Computed values

With EAM (force field), we obtain for Ni2PtFe3 in C2/m a unit cell volume (12 atoms) of 136.1 Å³ and a volume per atom of 11.34 Å³. Calculations on Sr4Ni3Bi8 in P-4m2 with r2SCAN+rVV10 yield a volume of the conventional unit cell of 433.8 Å³, a number of atoms in the cell of 15 and a volume per atom of 28.92 Å³.